Calculated properties

monoclinic Mg6S5Se (C2/m) was studied in Boltzmann equation in the hybrid HSE06, where its lattice thermal conductivity anisotropy κ_max/κ_min at room temperature (HSE06) equals 1.16, its phonon thermal conductivity κph at room temperature in the direction of poorest heat conduction, calculated with HSE06 equals 5.48 W/(m·K), its HSE06 average phonon linewidth-to-frequency ratio at room temperature equals 2.0 % and its HSE06-BTE ⟨κl⟩ at room temperature equals 5.83 W/(m·K).